Computed values

ordered Ba2GeN2BrI0.5Cl0.5 [P1, #1] / PBEsol / volume of the conventional unit cell (14 atoms): 389.0 Å³
Ag2SnH6 [Fm-3m, #225] / r²SCAN+SOC / volume of the conventional unit cell: 396.3 Å³ / number of formula units Z: 4
ordered Cd0.25Mg0.75O [P3m1, #156] / PW91 / volume of the conventional unit cell: 108.1 Å³ / number of atoms in the cell: 8
Mo6IrPt [Pm-3] / PET-OMat-S (machine-learned potential) / volume of the conventional unit cell: 124.4 Å³ / number of formula units Z: 1 / volume per atom: 15.55 Å³
Ga3Al2BAs6 [P3m1, #156] / CAM-B3LYP / volume of the conventional unit cell (12 atoms): 255.8 Å³ / volume per atom: 21.32 Å³
SnGe3C4 [Cm, #8] / PET-OMat-S (machine-learned potential) / volume of the conventional unit cell: 292.9 Å³ / number of formula units Z: 2
Sr13Rh2 [P-1] / r²SCAN / volume of the conventional unit cell (15 atoms): 731.2 Å³
Mg4HfGe3O12 [P-1, #2] / MACE-MPA-0 (machine-learned potential) / volume of the conventional unit cell (Z = 1): 200.7 Å³